DFT results

At the PET-OMat-S (machine-learned potential) level, trigonal HgAsN (P3m1) (remark: doubtful: it relaxed to a cell whose proportions differ from the given one's by over 8%) shows a volume of the unit cell of 61.93 Å³ and a number of formula units Z of 1.
According to r²SCAN, hexagonal RbIn3Se2 (P6/mmm) has a unit cell volume (6 atoms) of 176.6 Å³.
According to r²SCAN, tetragonal SrPbSe2 (P4/mmm) has a cell volume V of 120.6 Å³ and a number of atoms in the cell of 4.
According to r²SCAN, Sc3TaIr4 (I4/mmm) has a cell volume V of 265.0 Å³, a number of atoms in the cell of 16 and a volume per atom of 16.56 Å³.
At the MACE-MPA-0 (machine-learned potential) level, rhombohedral BaInPdCd (R3m) shows a unit cell volume (hexagonal axes, 12 atoms) of 355.2 Å³.
According to GGA-PBEsol, tetragonal ordered Zr0.8Ti0.2C (I4/mmm) has a volume of the conventional unit cell of 244.4 Å³, a number of atoms in the cell of 20 and a volume per atom of 12.22 Å³.
At the optB88-vdW level, tetragonal CsNaMgSe2 (I-4m2) shows a cell volume (Z = 2) of 302.4 Å³ and a volume per atom of 30.24 Å³.
According to r²SCAN, tetragonal Ag4Mg5Al (P4/mmm) has a unit cell volume of 181.7 Å³, a number of formula units Z of 1 and a volume per atom of 18.17 Å³.
At the r2SCAN+rVV10 level, BaAl2Te4 (Ama2) shows a volume of the conventional unit cell of 996.2 Å³ and a number of atoms in the cell of 28.
According to r²SCAN, orthorhombic AgHg2AsO4 (Pbam) has a conventional cell volume of 531.8 Å³ and a number of formula units Z of 4.
According to HSE06, tetragonal Hg2SnSiP4 (I-4) has a volume of the conventional unit cell of 370.5 Å³ and a number of formula units Z of 2.
At the r²SCAN level, cubic IrZn (Pm-3m) shows a unit cell volume of 27.06 Å³, a number of formula units Z of 1 and a volume per atom of 13.53 Å³.
According to r²SCAN, tetragonal Zr5Zn4 (I4/mmm) has a unit cell volume of 342.7 Å³, a number of atoms in the cell of 18 and a volume per atom of 19.04 Å³.
At the GFN1-xTB (tight binding) level, orthorhombic ordered Sn0.5Si0.5 (Pmma) shows a volume of the unit cell of 107.6 Å³ and a number of atoms in the cell of 4.
At the r2SCAN+U level, triclinic Mn4FeCr3F20 (P-1) shows a unit cell volume of 363.4 Å³ and a number of atoms in the cell of 28.
At the GGA-PBEsol level, rhombohedral CoAl (R-3m) shows a unit cell volume (hexagonal axes) of 71.72 Å³ and a number of formula units Z of 3.
At the PBE+U level, orthorhombic YCoGe2O7 (Cmme) shows a volume of the unit cell (44 atoms) of 500.3 Å³.
At the r2SCAN+rVV10 level, tetragonal Ta4N5 (I4/m) shows a volume of the unit cell of 199.6 Å³ and a number of atoms in the cell of 18.
At the r2SCAN+rVV10 level, trigonal Bi2Sb (P-3m1) shows a conventional cell volume of 203.8 Å³ and a number of formula units Z of 2.
At the SevenNet-0 (machine-learned potential) level, trigonal SrMg2F6 (P-31m) shows a cell volume of 127.6 Å³, a number of formula units Z of 1 and a volume per atom of 14.17 Å³.
According to GGA-PBE, trigonal Ca3Al4Si2 (P-3m1) has a unit cell volume of 201.7 Å³ and a number of formula units Z of 1.
At the GGA-PBEsol level, hexagonal Sc2CuAgO4 (P-6m2) shows a cell volume V (8 atoms) of 104.7 Å³.
According to GGA-PBE, tetragonal KLi2BN2 (I4/mmm) has a unit cell volume of 143.3 Å³ and a number of atoms in the cell of 12.
According to GGA-PBEsol, LaAuZnAs2 (P3m1) has a volume of the unit cell (5 atoms) of 109.8 Å³.
At the GFN1-xTB (tight binding) level, Ti2S (P63/mmc) shows a unit-cell volume of 101.0 Å³ and a number of formula units Z of 2.
According to PET-MAD-S 1.6 (machine-learned potential), tetragonal Ru2Al3 (I4/mmm) has a conventional cell volume of 135.7 Å³ and a number of atoms in the cell of 10.
According to HISS, TiRhAgSn (F-43m) has a unit cell volume (Z = 4) of 263.2 Å³.
At the r²SCAN level, Ag4HgGe2S7 (Cc) shows a unit cell volume (Z = 4) of 1271 Å³ and a volume per atom of 22.69 Å³.
According to GGA-PBE, rhombohedral In2CTe (R3m) has a unit-cell volume (hexagonal axes) of 308.3 Å³ and a number of atoms in the cell of 12.
According to r²SCAN, monoclinic In4NSb3 (Cm) has a cell volume (16 atoms) of 467.7 Å³.
According to r²SCAN, rhombohedral Ni3Sn2Se2 (R-3m) has a unit-cell volume (hexagonal axes) of 365.2 Å³ and a number of atoms in the cell of 21.
At the MS1 level, cubic CdSc3O (Pm-3m) shows a volume of the conventional unit cell of 88.25 Å³, a number of formula units Z of 1 and a volume per atom of 17.65 Å³.